Simulation summary

Q: What does r²SCAN give for TiRhZn2 (F-43m)?
A: The d_NN(Rh–Zn) is 2.64 Å, the d_NN(Ti–Rh) is 2.64 Å and the nearest-neighbour spacing d(Zn–Zn) is 2.64 Å.

Task: estimate the r2SCAN+rVV10 result for CeCu2Se3 (P21/m).
Answer: energy above the convex hull 109 meV/atom, atomization energy per atom 4.39 eV/atom and mass density 6.25 g/cm^3

Task: estimate the TM result for W₂Au₁₀Zn₃Pd (Amm2, no. 38) (remark: doubtful: it includes the strain energy of another functional's geometry).
Answer: formation energy from the elements 0.15 eV/atom

Q: What does HISS give for RuB2 (Pmmn)?
A: The lowest q = 0 optical phonon frequency ν_opt (minus sign if imaginary) is 167.8 1/cm.